[r²SCAN] Zr4In3Al (P4/mmm): resistivity–mean free path product along the worst axis = 42.7 ×10⁻¹⁶ Ω m²
[r²SCAN] AgRu₃O₁₂ (R3c): E above hull = 78 meV atom⁻¹, cohesive energy per atom = 4.13 eV/atom, calculated density = 2.95 g/cc
[r²SCAN] RbLi₂F₃ (I4/mmm): E above hull = 17 meV atom⁻¹, cohesive energy per atom = 4.14 eV/atom, calculated density = 3.57 g/cc
[r²SCAN] PaFeH₅ (Immm): theoretical Eg = 0.00 eV